Calculated properties

1. Ag2S [No. 63]: r2SCAN+rVV10 unit cell volume (12 atoms) 232.3 Å³
2. Sc3ZnC [No. 221]: r²SCAN unit cell volume (Z = 1) 90.78 Å³, volume per atom 18.16 Å³